First-principles data

Task: estimate the r²SCAN+rVV10 result for tetragonal Ca3MgTe4 [P4/mmm] (remark: without LO-TO splitting).
Answer: highest optical phonon frequency at Γ 197 1/cm

Q: What does DFT-r2SCAN give for orthorhombic Nb2WMo [Pmmm] (remark: without LO-TO splitting)?
A: The highest optical phonon frequency at Γ is 276 1/cm.

Task: estimate the EAM (force field) result for hcp Ru [P63/mmc] (+3% uniaxial strain along [0001], other dimensions held) (remark: without LO-TO splitting).
Answer: highest optical phonon frequency at Γ 348 1/cm

Task: estimate the PET-OMat-S (machine-learned potential) result for rhombohedral KZrTe2 [R3m] (remark: without LO-TO splitting).
Answer: highest optical phonon frequency at Γ 205 1/cm